Computed values

1. CsK₂TeF (space group P4/mmm): r²SCAN+rVV10 cell volume (Z = 1) 162.2 Å³
2. FeCoP (space group P6̄2m): r2SCAN volume of the unit cell 96.75 Å³, number of atoms in the cell 9, volume per atom 10.75 Å³
3. TaNbN2 (space group Imm2): LAK volume of the unit cell 90.02 Å³, number of formula units Z 2
4. PbHgS2 (space group P3m1): PET-OMat-S (machine-learned potential) unit cell volume 125.7 Å³, number of atoms in the cell 4
5. BaLa₂SnTe₂ (space group C2/c): r2SCAN volume of the conventional unit cell (Z = 4) 919.2 Å³
6. Y₂AlSi₂ (space group Immm): PET-MAD-S 1.6 (machine-learned potential) unit cell volume (10 atoms) 203.0 Å³, volume per atom 20.30 Å³
7. InGaGe₂Te (space group Imma): r²SCAN+rVV10 unit cell volume (Z = 4) 558.0 Å³, volume per atom 27.90 Å³
8. CdZnSSe (space group Pmm2): PET-MAD-S 1.6 (machine-learned potential) unit cell volume (4 atoms) 95.64 Å³
9. PbHgF₆ (space group R3̄): r²SCAN+rVV10 volume of the conventional unit cell (hexagonal axes, Z = 3) 366.5 Å³
10. NiAg (space group P4/mmm): LDA cell volume 26.11 Å³, number of formula units Z 1, volume per atom 13.06 Å³
11. TaMoIrAg (space group Pmm2): PET-OMat-S (machine-learned potential) unit cell volume 64.55 Å³, number of formula units Z 1, volume per atom 16.14 Å³
12. Sc3AlO6 (space group R32): SevenNet-l3i5 (machine-learned potential) unit cell volume (hexagonal axes, Z = 6) 667.0 Å³
13. TaVS5 (space group I4mm): PBEsol unit cell volume 434.2 Å³, number of atoms in the cell 14, volume per atom 31.01 Å³
14. CaY2Po4 (space group Cmcm): r²SCAN+rVV10 unit cell volume (Z = 4) 993.7 Å³
15. TaRhCu₂ (space group I4̄m2): MS1 volume of the unit cell (8 atoms) 107.1 Å³, volume per atom 13.38 Å³
16. NaMnH₃ (space group Pm3̄m): r2SCAN volume of the unit cell 49.25 Å³, number of formula units Z 1
17. TlP (space group F4̄3m): HSE06+D3 volume of the unit cell 209.4 Å³, number of formula units Z 4
18. Zr₄Au₄AlGa₃ (space group P4̄3m): MACE-MPA-0 (machine-learned potential) conventional cell volume (12 atoms) 252.5 Å³, volume per atom 21.04 Å³
19. FrAu₃Se₂ (space group C2/m): GAM unit cell volume (12 atoms) 452.6 Å³
20. B2O3 (space group Fdd2): r2SCAN volume of the unit cell (40 atoms) 480.8 Å³
21. Rb₄AuI₂Cl (space group P2/m): PBEsol conventional cell volume 343.5 Å³, number of atoms in the cell 8, volume per atom 42.94 Å³
22. LiSO₃F (space group C2/m): r²SCAN+D3(BJ) cell volume (Z = 4) 295.3 Å³
23. RaAgPoF (space group P4/nmm): r2SCAN unit cell volume 221.3 Å³, number of formula units Z 2
24. Ga₂AlN₂As (space group P3m1): PET-MAD-S 1.6 (machine-learned potential) conventional cell volume (6 atoms) 84.84 Å³